DFT results

Y2MoO2 [I4/mmm]
functional: DFT-PBEsol
remark: not the ground state
Debye temperature from elastic constants: 323.7 K